## Pr2AuP2O [C2/m, no. 12]
r2SCAN results
ρλ product along the least favorable axis: 316 ×10⁻¹⁶ Ω m²

## Ti6C4Sb [Cmcm, no. 63]
r2SCAN results
ρλ product along the least favorable axis: 47.8 ×10⁻¹⁶ Ω m²

## SrRuSi3 [I4mm, no. 107]
r2SCAN results
ρλ product along the least favorable axis: 20.1 ×10⁻¹⁶ Ω m²

## Ti2V4Zn3N3 [C2/c]
r2SCAN results
ρλ product along the least favorable axis: 25.5 ×10⁻¹⁶ Ω m²

## V5WMo4 [P4/mmm]
r2SCAN results
ρλ product along the least favorable axis: 7.98 ×10⁻¹⁶ Ω m²

## La2Ag3GaAl4 [P-4m2, no. 115]
r2SCAN results
ρλ product along the least favorable axis: 26.3 ×10⁻¹⁶ Ω m²

## Y2PtSi3 [Imm2, no. 44]
r2SCAN results
ρλ product along the least favorable axis: 23.3 ×10⁻¹⁶ Ω m²

## Y4Sb2Te [I-42d, no. 122]
r2SCAN+rVV10 results
ρλ product along the least favorable axis: 35.6 ×10⁻¹⁶ Ω m²
degree of transport spin polarisation: -30 %